Simulation summary

| Crystal | Symmetry | Functional | Remark | Result |
|---|---|---|---|---|
| Fe10CoPd | C2/m | r²SCAN | another spin order may be lower | total spin moment per formula unit 29.86 μB |
| Pt3Sn2S2 | R-3m | r²SCAN | - | total magnetic moment 0.00 μB per formula unit |
| BaWFeP2 | I-4m2 | r²SCAN | another spin order may be lower | magnetic moment per formula unit 2.40 μB |
| InGa | P4/mmm | GGA-PBEsol | - | magnetic moment per formula unit 0.00 μB |
| Fe64NiSi63 | Pm-3m | r²SCAN | the magnetic order is undecided | total magnetic moment per formula unit 2.08 μB |
| BaW3O9 | P6/mmm | r²SCAN | - | total spin moment per formula unit 0.58 μB |
| Ba6AuSe2I3 | C2/m | r²SCAN+rVV10 | - | total spin moment 0.00 μB/formula unit |
| full-Heusler TiCo2Sn | - | LDA (VWN) | - | total spin moment 1.81 μB/formula unit |
| Zn2SiSe4 | I-42m | r²SCAN | - | total spin moment 0.00 μB/formula unit |
| CuRu2O6 | Pbcn | r²SCAN+U | - | magnetic moment 0.00 μB/formula unit |
| MgMn2Sb2 | P42/nmc | r²SCAN+rVV10 | - | total magnetic moment 0.00 μB per formula unit |
| Cr4Rh7Pt | P-1 | r²SCAN | - | magnetic moment 0.00 μB per formula unit |
| Zr2Ir2In | P4/mbm | r²SCAN | - | total magnetic moment 0.00 μB per formula unit |
| TaNb2Se5 | Cm | r²SCAN+rVV10 | - | net magnetic moment 0.00 μB/formula unit |
| Fe2PdNi6 | C2/m | HSE06 | another spin order may be lower | magnetic moment per formula unit 11.43 μB |
| KTi2OTe2 | P4/mmm | r²SCAN | - | net magnetic moment 0.00 μB/formula unit |
| HfRh6Ga5 | Cmmm | r²SCAN | - | total magnetic moment per formula unit 0.00 μB |
| Ta2Nb3Fe | Cm | HSE06 | another spin order may be lower | total spin moment per formula unit 0.88 μB |
| Zr3AuS | Cmcm | r²SCAN | - | net magnetic moment 0.00 μB per formula unit |
| TiSnO4 | I-4m2 | r²SCAN+rVV10 | - | total spin moment 0.00 μB per formula unit |
| TaFeP | F-43m | r²SCAN | - | magnetic moment 0.00 μB per formula unit |
| Ag2Al2TeSe3 | C2 | HSEsol | - | total spin moment 0.00 μB per formula unit |
| LuCuO3 | Pnma | r²SCAN+U | - | magnetic moment 0.00 μB per formula unit |
| hafnium silicon telluride | P4/nmm | vdW-DF-cx | - | total spin moment 0.00 μB/formula unit |